Simulation summary

At the r2SCAN+rVV10 level, melt-quenched amorphous As₁₉Te₈S₇₃ (remark: a learned potential made the glass) shows a mean Born charge (As) of 1.87 e, a mean Born charge (S) of -0.63 e and a mean Born charge (Te) of 1.48 e.

At the r2SCAN+rVV10 level, amorphous Al51Y28Si21 oxide (remark: a learned potential made the glass) shows a mean Born charge (Al) of 2.75 e, a mean Born charge (O) of -1.92 e, a mean Born charge (Si) of 3.17 e and a mean Born charge (Y) of 3.64 e.